Calculated properties

[r²SCAN+U] cubic perovskite SrFeO3 (Pm-3m): unscreened plasma energy of free electrons = 3.44 eV, lowest plasmon = 4.37 eV, width of clear window above plasmon = 0.00 eV, sunlight absorbed by an opaque piece = 64 %, daylight through a 10 nm film = 59 %, mean interband ε2 from 800 to 2500 nm = 5.4
[r²SCAN] Th1 Y2 (R3̄m, rhombohedral): unscreened plasma energy of free electrons = 4.13 eV, least unscreened plasma energy over polarisations = 3.56 eV, lowest plasmon = 12.26 eV, plasmonic quality −ε1/ε2 at 633 nm = 0.14, sunlight absorbed by an opaque piece = 33 %, daylight through a 10 nm film = 15 %
[r²SCAN] Hf3 Mo8 Sc1 (R3m, rhombohedral): unscreened plasma energy of free electrons = 4.92 eV, least unscreened plasma energy over polarisations = 4.73 eV, lowest plasmon = 12.76 eV, plasmonic quality −ε1/ε2 at 633 nm = 0.01, sunlight absorbed by an opaque piece = 35 %, daylight through a 10 nm film = 10 %
[r²SCAN] La1 Zn7 (Immm, orthorhombic): unscreened plasma energy of free electrons = 5.59 eV, least unscreened plasma energy over polarisations = 5.01 eV, lowest plasmon = 12.34 eV, plasmonic quality −ε1/ε2 at 633 nm = 0.36, sunlight absorbed by an opaque piece = 32 %, daylight through a 10 nm film = 21 %